Compound	Symmetry	Functional	Remark	Result
Ni4Zr3Si4	Immm, No. 71	MACE-MPA-0 (machine-learned potential)	-	volume of the conventional unit cell 317.0 Å³; number of formula units Z 2
ordered InSe0.5S0.5	Pmn21, No. 31	PET-MAD-S 1.6 (machine-learned potential)	doubtful: it relaxed to a cell whose proportions differ from the given one's by over 8%	volume of the conventional unit cell (8 atoms) 209.3 Å³; volume per atom 26.17 Å³
NiPdGe2	P21/m, No. 11	PBE	-	volume of the conventional unit cell (Z = 2) 121.3 Å³
Ge3Ga3Sb3Se2S	P31m, No. 157	vdW-DF3-opt2	-	volume of the conventional unit cell 318.7 Å³; number of formula units Z 1
InSbSiSe5	P-1, No. 2	r²SCAN+rVV10	-	volume of the conventional unit cell (Z = 8) 1783 Å³
Lu2LiO3H	Immm, No. 71	r²SCAN	-	volume of the conventional unit cell (14 atoms) 136.3 Å³; volume per atom 9.734 Å³
In2Y4O	P21/m, No. 11	PBEsol	-	volume of the conventional unit cell (Z = 2) 356.0 Å³
MgYSc2O	P4/mmm	vdW-DF-cx	-	volume of the conventional unit cell 95.63 Å³; number of formula units Z 1